Calculated properties

| Formula | Space group | Case | Functional | Remark | Result |
|---|---|---|---|---|---|
| Pt3Si | I4/mcm | - | r2SCAN | - | N(EF) including spin-orbit coupling 0.17 per eV per atom; cohesion energy calculated with SO coupling 5.49 eV per atom |
| Cu₅V₂O₈ | P-1 | - | r2SCANh | the magnetic order is undecided | magnetization M 0.07 μB per atom |
| Mg2CdHgSe4 | Pm | on the lattice of Mg2CdHgTe4 | PBEsol | - | min. optical phonon freq. at Γ (imag. as negative) 32.07 cm-1 |
| In₄GaAsSb₄ | Imm2 | - | PBEsol | - | heat of formation -0.09 eV per atom |
| C13H8AgF3N2O3S2 | P-1 | - | r2SCAN+rVV10 shifted to the HSE06 gap | - | long-wavelength refractive index 1.83; high-frequency dielectric constant ε∞ 3.36; index of refraction at 589 nm 1.90; optical birefringence (λ → ∞) 0.466; birefringence Δn at 589 nm 0.566; Abbe number Vd 15 |
| Sc₆PdCu₂ | Immm | - | r2SCAN | - | average atomic basin volume of scandium from Bader analysis 15.3 Å^3; average atomic basin volume of palladium from Bader analysis 36.9 Å^3; average atomic basin volume of copper from Bader analysis 24.9 Å^3 |
| wurtzite BeSe | P6₃mc | - | r2SCAN | - | average atomic basin volume of beryllium from Bader analysis 2.3 Å^3; average atomic basin volume of selenium from Bader analysis 32.1 Å^3 |
| MgSb₂Te₄ | R-3m | - | G0W0@r2SCAN | - | calculated G₀W₀ gap 0.86 eV |
| w-InN | - | vanadium at the indium position | r2SCAN with HSE06 band edges | further charges may be stable; Its formation energy is below zero at every Fermi level, so either the crystal takes up this defect in bulk, or a competing phase that would limit it isn't listed | double donor level (+2/+1) above Ev 0.66 eV; double donor level (+2/+1) below Ec 0.02 eV |
| C₇H₈N₂O₂ | P-1 | - | r2SCAN+rVV10 | - | electron density-of-states effective mass 8.2 m_0; effective DOS Nc (T = 300 K) 5.9e+20 per cm³; CB1–CB2 separation 0.08 eV; effective mass of a hole (m*h) 4.0 m_0; mh* (DOS) 5.0 m_0; effective density of states in the valence band at 300 K 2.8e+20 per cm³ |
| SrMnO₄ | P2₁/c | - | r2SCAN+U | - | avg. Bader charge (Sr) 1.70 e; avg. Bader charge (Mn) 2.03 e; avg. Bader charge (O) -0.93 e |
| La₂US₅ | Pnma | - | r2SCAN | - | convex hull distance ΔE_hull 0.0 meV/atom; E_coh per atom 5.83 eV per atom; ρ 5.94 g/cm³; DFT+SOC formation energy -2.314 eV per atom |
| NbCoMo₄ | Cmm2 | +2.4% biaxial strain in the (001) plane, other dimensions held | r2SCAN | - | mean nearest-neighbour distance 2.632 Å; d_min(Co–first shell) 2.496 Å; longest Co bond length in the first coordination shell 2.908 Å |
| Pb2(SO4)F2 | C2/c | Dy on Pb's site | r2SCAN with HSE06 band edges | - | zero-phonon line for hole capture in charge state -1 3.83 eV; Franck–Condon shift for hole capture at charge -1 1.11 eV; average phonon energy for hole capture in charge state -1 32 meV; lower bound on the Huang–Rhys factor S for hole capture in charge state -1 35.1; classical nonradiative hole-trapping barrier (defect charge -1 before capture) 1.66 eV; luminescence peak if a centre of charge -1 captures a hole radiatively 2.72 eV |
| La₃Ni₄Sn₂ | C2/m | - | r2SCAN | - | imaginary part of the dielectric constant due to interband transitions at 0.5 eV 61; imaginary part of the dielectric constant due to interband transitions at 0.75 eV 42; imaginary part of the dielectric constant due to interband transitions at 1 eV 31; imaginary part of the dielectric constant due to interband transitions at 1.25 eV 22; imaginary part of the dielectric constant due to interband transitions at 1.5 eV 23; imaginary part of the dielectric constant due to interband transitions at 2 eV 20 |
| amorphous Si23Ge14Se63 | - | - | r2SCAN+rVV10 | a learned potential made the glass | specific heat capacity in the harmonic approximation at 100 K 0.226 J g⁻¹ K⁻¹; specific heat capacity in the harmonic approximation at 150 K 0.277 J g⁻¹ K⁻¹; specific heat capacity in the harmonic approximation at 200 K 0.309 J g⁻¹ K⁻¹; specific heat capacity in the harmonic approximation at 250 K 0.328 J g⁻¹ K⁻¹; specific heat capacity in the harmonic approximation at 300 K 0.340 J g⁻¹ K⁻¹; specific heat capacity in the harmonic approximation at 400 K 0.355 J g⁻¹ K⁻¹ |
| La₂RhPt | Amm2 | - | r2SCAN | - | rhodium electric field gradient (Vzz) 2.89 ×10²¹ V/m²; Rh-site field-gradient asymmetry parameter 0.56 |
| Sr₃P | R-3m | - | r2SCAN+rVV10 | metallic, and in good metals electrons carry most of the heat | ratio of bulk modulus to shear modulus 2.77; longitudinal wave velocity 3.05 km s⁻¹; shear wave velocity 1.50 km s⁻¹; average speed of sound 1.69 km s⁻¹; Debye temp. 141 K; minimum lattice thermal conductivity 0.26 W m-1 K-1 |
| K₂NdPmS₄ | P2/m | - | HSE06 | 4f levels left out | calculated direct band gap 3.12 eV |
| BaCaTaN₃ | C2/c | - | r2SCAN | - | average volume per atom 17.8 A^3/atom |
| PtAgSb₆ | C2/m | - | r2SCAN+rVV10 | - | platinum 5d occupation number per atom 9.0; occupied Pt 5d band center relative to the Fermi level -4.24 eV; silver 4d occupation number per atom 9.7; occupied Ag 4d band center relative to the Fermi level -5.46 eV; antimony 5s occupation number per atom 1.8; occupied Sb 5s band center relative to the Fermi level -9.55 eV |
| Sb₄Te₃ | P-3m1 | - | r2SCAN+rVV10 | - | magnetization M 0.00 μB per atom |
| LiVHP3O10 | P2/c | - | r2SCAN+U | - | average volume per atom 13.4 A^3/atom |
| SrSn₄Te₅ | Immm | electrons | r2SCAN with spin–orbit coupling | The undoped crystal's own electrons and holes change the coefficient by 10 μV/K or more up to 10¹⁸ per cm³ at 600 K and up to 10¹⁹ at 900 K, and the second set's often at heavier doping and lower temperature too. Those values hang on the gap, and on giving electrons and holes the same relaxation time. r2SCAN usually makes a gap too narrow. HSE06 gives these bands a gap of 0.48 eV | Seebeck coefficient at 600 K and a carrier concentration of 1e+18 cm⁻³ -345 uV/K; Seebeck coefficient at 600 K and a carrier concentration of 1e+19 cm⁻³ -328 uV/K; Seebeck coefficient at 600 K and a carrier concentration of 1e+20 cm⁻³ -178 uV/K; Seebeck coefficient at 600 K and a carrier concentration of 1e+21 cm⁻³ -86 uV/K |
| BaCaPb | Pnma | holes | r2SCAN with spin–orbit coupling | The undoped crystal's own electrons and holes change the coefficient by 10 μV/K or more up to 10¹⁹ per cm³ at 600 K and up to 10²⁰ at 900 K, and the second set's often at heavier doping and lower temperature too. Those values, of which some even have their sign reversed, hang on the gap, and on giving electrons and holes the same relaxation time. r2SCAN usually makes a gap too narrow | Seebeck coefficient at 900 K and a carrier concentration of 1e+18 cm⁻³ -93 uV/K; Seebeck coefficient at 900 K and a carrier concentration of 1e+19 cm⁻³ -37 uV/K; Seebeck coefficient at 900 K and a carrier concentration of 1e+20 cm⁻³ 216 uV/K; Seebeck coefficient at 900 K and a carrier concentration of 1e+21 cm⁻³ 99 uV/K |
| NiMn₂Ti₃(PO₄)₆ | R3 | - | r2SCAN+U | - | bulk modulus B0 132 GPa |
| BiSbTeSe₂ | R3m | - | PBE | of the electrons alone, at long wavelengths | refractive index (RI) 4.44; birefringence 1.58 |
| Ag4SbSe4 | C2/m | - | r2SCAN+rVV10 | - | absorption cross section per unit volume of a small sphere in water from 400 to 700 nm 9.5 μm²/μm³; absorption cross section per unit volume of a small sphere in water from 700 to 1350 nm 6.2 μm²/μm³ |
| InGa7As8 | F-43m | (110) surface | r2SCAN | on the GaAs side of (110), C next to Ga, H to As and Ga | r2SCAN CH₄* dissociation barrier 1.90 eV; r2SCAN CH₄(g) dissociative chemisorption barrier 1.815 eV; energy of the CH₄ dissociation transition state with the r2SCAN functional 1.81 eV |
| HfRh₄In₂Si | P4/mmm | -1% biaxial strain in the (001) plane | r2SCAN-L | - | density of states within about 0.2 eV of the Fermi energy 0.456 states/eV per atom |
| Ag₉BS₆ | P1 | holes | r2SCAN with spin–orbit coupling | The undoped crystal's own electrons and holes change the coefficient by 10 μV/K or more up to 10¹⁸ per cm³ at 600 K and up to 10¹⁹ at 900 K, and the second set's often at heavier doping and lower temperature too. Those values, of which some even have their sign reversed, hang on the gap, and on giving electrons and holes the same relaxation time. r2SCAN usually makes a gap too narrow. HSE06 gives these bands a gap of 1.17 eV | Seebeck coefficient at 900 K and a carrier concentration of 1e+18 cm⁻³ -274 uV/K; Seebeck coefficient at 900 K and a carrier concentration of 1e+19 cm⁻³ 263 uV/K; Seebeck coefficient at 900 K and a carrier concentration of 1e+20 cm⁻³ 374 uV/K; Seebeck coefficient at 900 K and a carrier concentration of 1e+21 cm⁻³ 187 uV/K |
| ZrIrGa | P-62m | - | r2SCAN | - | zirconium 4d occupation number per atom 2.9; occupied Zr 4d band center relative to the Fermi level -2.78 eV; iridium 5d occupation number per atom 8.0; occupied Ir 5d band center relative to the Fermi level -3.11 eV; gallium 4s occupation number per atom 1.1; occupied Ga 4s band center relative to the Fermi level -7.12 eV |